Computed values

* monoclinic TiMoS4 [Pm]: DFT-LDA unit cell volume (Z = 1) 101.2 Å³
* orthorhombic CdZnSb2 [P2_12_12_1]: r2SCAN+rVV10 unit cell volume 423.4 Å³, number of formula units Z 4, volume per atom 26.46 Å³
* orthorhombic ScHfAg [Pnma]: r2SCAN meta-GGA unit cell volume 250.0 Å³, number of atoms in the cell 12, volume per atom 20.83 Å³
* CdAl2F8 [P42/n]: r2SCAN+rVV10 unit cell volume (Z = 2) 291.5 Å³
* tetragonal SrTiO3 [P4mm]: rigid-ion Morse (force field) (remark: doubtful) unit cell volume (5 atoms) 60.36 Å³
* orthorhombic KO2Cl [Cmcm]: AM05 unit cell volume (16 atoms) 302.7 Å³, volume per atom 18.92 Å³
* ZnTe [F-43m]: PBEsol+D3(BJ) unit cell volume (Z = 4) 214.4 Å³
* cubic PtIr3Al4 [Im-3m]: HSE06 hybrid DFT unit cell volume 217.1 Å³, number of formula units Z 2